Calculated properties

HfNb2Ge2 (P4/mbm); DFT (r2SCAN); lightness (L*): 77; CIELAB a*: 1; color parameter b*: 3; CIE 1976 a,b chroma: 3
Mn₂Ni₃Pt₂ (C2/m); DFT (r2SCAN); Mn 3d projected DOS at the Fermi level (states/eV per Mn atom): 0.24; Ni 3d projected DOS at the Fermi level (states/eV per Ni atom): 1.06; Pt 5d projected DOS at the Fermi level (states/eV per Pt atom): 0.41
BaMg2RhGa (P4/mmm); DFT (r2SCAN); magnetic moment at the Ba site: 0.08 μ_B; magnetic moment at the Rh site: 0.04 μ_B
Lu(OH)2Cl (Pnma); hybrid DFT (HSE06); calculated direct gap Eg^dir: 6.42 eV; bandgap calculated with spin–orbit coupling (SOC): 6.41 eV
Pd₂Cu₂Sn (C2/m); MS-B86bl; DOS near EF (about ±0.2 eV): 0.384 states/eV per atom
GdB3O6 (C2/c); DFT (r2SCAN); average vibrational frequency of the gadolinium atoms: 130 cm^-1; average vibrational frequency of the boron atoms: 886 cm^-1; average vibrational frequency of the oxygen atoms: 542 cm^-1
CuIn2AsTe2 (Imm2); hybrid DFT (HSE06); calculated bandgap energy: 0.50 eV
Al₂SbAs (P4̄m2); r²SCAN+rVV10; linear thermal expansion coefficient αa at room temperature: 4.8 ×10⁻⁶ K⁻¹; coefficient of linear thermal expansion (CLTE) parallel to b at room temperature: 4.8 ×10⁻⁶ K⁻¹; c-axis CTE at room temperature: 4.1 ×10⁻⁶ K⁻¹
Na₃SbO₃ (I4̄3m), Na vacancy (V_Na); r²SCAN with HSE06 band edges (remark: further charges may be stable); charge-state transition level (0/-) referenced to the VBM: 1.24 eV; charge-state transition level (0/-) under the CBM: 2.84 eV
V₂W₃Cr₄ (P3̄m1); DFT (r2SCAN); ΔHf: 0.07 eV per atom
γ-AlH₃; DFT (r2SCAN); G: 32.3 GPa; E: 78.8 GPa; Poisson ratio (ν): 0.22; mass per unit volume: 1.31 g/cm3; bulk modulus under hydrostatic loading: 47.0 GPa; elastic anisotropy (universal index): 0.67; vs experiment: AlH3 (R-3c): bulk modulus = 47.9 GPa (298 K, DAC XRD compression); AlH3 (α, R-3c): density = 1.477 g/cm³
TaFe₅Pt₆ (Cmmm); DFT (r2SCAN); Ta 5d projected DOS at the Fermi level (states/eV per Ta atom): 0.58; Fe 3d projected DOS at the Fermi level (states/eV per Fe atom): 0.65; Pt 5d projected DOS at the Fermi level (states/eV per Pt atom): 0.22
Sr₄PtO₆ (R3̄c), 600 K; DFT (r2SCAN); κph: 2.0 W/m-K; isotope-pure lattice thermal conductivity (LTC): 2.0 W/m-K; lattice thermal conductivity κL for 100 nm grains: 1.7 W/m-K; lattice contribution to the thermal diffusivity: 0.75 mm²/s; isochoric volumetric heat capacity: 2.66 MJ/(m³ K); anharmonic linewidth/frequency (heat-capacity-weighted, %): 4.2
K₂AgPS₄ (P1̄); r²SCAN+rVV10; single-crystal elastic constant C11: 48.2 GPa; single-crystal elastic constant C12: 18.1 GPa; single-crystal elastic constant C13: 14.2 GPa; single-crystal elastic constant C22: 43.4 GPa; single-crystal elastic constant C23: 13.8 GPa; single-crystal elastic constant C33: 38.3 GPa
SrMg₂PtSn (I4mm); DFT (r2SCAN); Drude plasma frequency: 4.68 eV; root-mean-square Fermi velocity: 6.41 ×10⁵ m/s; ρ·λ: 15.8 ×10⁻¹⁶ Ω m²; lowest Drude plasma frequency: 3.88 eV; largest intraband plasma frequency: 5.97 eV; ρλ product along the best axis: 10.9 ×10⁻¹⁶ Ω m²
amorphous In71W16Zn13 oxide; r²SCAN+rVV10 (remark: a learned potential made the glass); dens.: 6.85 g/cm3